DFT results

Task: estimate the DFT-r2SCAN result for Cs2OsO2F4 (C2/m, no. 12) (ε_[001] = +1.2%, uniaxial).
Answer: static εr 7

Q: What does r²SCAN and r²SCAN+rVV10 give for TiP2Se6 (R3, no. 146)?
A: The static εr is 12.